First-principles data

When orthorhombic Sr3H3I2Br in Pmm2 is calculated with r²SCAN+rVV10, the cell volume is 436.3 Å³ and the number of atoms in the cell is 18.
We ran r2SCAN on wurtzite BeS in P63mc and found that its volume of the conventional unit cell (Z = 2) is 58.04 Å³.
When tetragonal Hf3RuIn2 in P4/mmm is calculated with vdW-DF2, the unit cell volume is 131.3 Å³ and the number of formula units Z is 1.
When orthorhombic BiAuOSe in Cmme is calculated with PBEsol, the cell volume V is 306.0 Å³, the number of atoms in the cell is 16 and the volume per atom is 19.13 Å³.